| Formula | Space group | Functional | Result |
|---|---|---|---|
| MgHfRh4Zn2 | P4/mmm | GGA-PBEsol | elastic stiffness coefficient c<sub>33</sub> 251.4 GPa; elastic stiffness coefficient c<sub>44</sub> 98.71 GPa; Poisson's ratio (Voigt–Reuss–Hill average) 0.308; longitudinal sound velocity v<sub>l</sub> (polycrystalline) 5.141 km/s; S-wave velocity of the polycrystalline material 2.707 km/s; elastic-constant Debye temperature T<sub>D</sub> 371.1 K |
| trigonal AlInS<sub>6</sub>W | P-31c | r2SCAN+rVV10 | density of electronic states g(E) within roughly 0.4 eV on either side of the Fermi level 0.241 states/eV per atom |